Simulation summary

formula  space group  functional  peak n-type ZT at 900 K with the lattice thermal conductivity scaled from 300 K
monoclinic ordered CuIn0.5Al0.5SeS  #5  derived from AMSET without the carriers' screening of phonons (r²SCAN's bands fitted to HSE06's, with spin-orbit coupling), and from the phonons' Boltzmann equation (r²SCAN)  0.362